First-principles data

Task: estimate the DFT (r2SCAN) result for the Ca-Ag-Zn compound Ca$_{5}$Ag$_{5}$Zn$_{2}$ [No. 12].
Answer: luminous transmittance of a 10 nm thick film 43 %, spectral width of the hyperbolic regime 0.00 eV and interband ε$_{2}$ averaged over 800–2500 nm 38

Task: estimate the DFT (r2SCAN) result for Ca2Ag [Pnma].
Answer: luminous transmittance of a 10 nm thick film 57 %, spectral width of the hyperbolic regime 0.00 eV and interband ε$_{2}$ averaged over 800–2500 nm 29